Task: estimate the r²SCAN+rVV10 result for DyPo in Fm-3m, cubic.
Answer: ε′(633 nm) -1.4 and ε″(633 nm) 4.1

Q: What does r2SCAN give for CaNi$_{2}$As$_{2}$ in P4/nmm, tetragonal?
A: The ε′(633 nm) is -5.2 and the ε″(633 nm) is 9.0.